Computed values

- Zn<sub>4</sub>Pd<sub>4</sub>Sc<sub>3</sub> (Immm): r2SCAN colour CIELAB (L*) 83, colour CIELAB (a*) 0.00, colour CIELAB (b*) 10, colour CIELAB (C*) 10